Simulation summary

Crystal  Symmetry  Functional  Remark  Magnetic moment per formula unit [μB]
SrHg2Ge2  #139  r2SCAN  -  0.00
Ni5Ga3Sn2  Cmcm  r2SCAN  -  0.00
La2CuSi3  #187  r2SCAN  -  0.00
NaGdAg6V8O8F32  #1  r2SCAN  the magnetic order is undecided  9.00
HfVOs  #74  r2SCAN  -  0.00
Ag5Cu3F12  P-62m  r²SCAN+U  -  4.0
LaMgAlO4  #107  r2SCAN  -  0.00
NaOs(PO4)2  #12  r2SCAN  -  0.00